Simulation summary

[r2SCAN] MgGaO(BO3) (Pnma), at 600 K: a-axis κph within one 100 nm crystallite = 2.6 W m⁻¹ K⁻¹, b-axis lattice thermal conductivity of a single 100 nm grain = 4.4 W m⁻¹ K⁻¹, lattice thermal conductivity along the c axis within a single 100 nm grain = 3.0 W m⁻¹ K⁻¹
[r2SCAN+rVV10] ordered Mg0.5Cd0.5Te (P-4m2), at 300 K: a-axis κph within one 100 nm crystallite = 2.9 W m⁻¹ K⁻¹, b-axis lattice thermal conductivity of a single 100 nm grain = 2.9 W m⁻¹ K⁻¹, lattice thermal conductivity along the c axis within a single 100 nm grain = 2.3 W m⁻¹ K⁻¹
[r2SCAN] Mg2TaN3 (C2/c), at 600 K: a-axis κph within one 100 nm crystallite = 6.7 W m⁻¹ K⁻¹, b-axis lattice thermal conductivity of a single 100 nm grain = 3.8 W m⁻¹ K⁻¹, lattice thermal conductivity along the c axis within a single 100 nm grain = 8.0 W m⁻¹ K⁻¹
[r2SCAN+U] MgNiF5 (P21/c), at 300 K: a-axis κph within one 100 nm crystallite = 2.7 W m⁻¹ K⁻¹, b-axis lattice thermal conductivity of a single 100 nm grain = 3.2 W m⁻¹ K⁻¹, lattice thermal conductivity along the c axis within a single 100 nm grain = 2.3 W m⁻¹ K⁻¹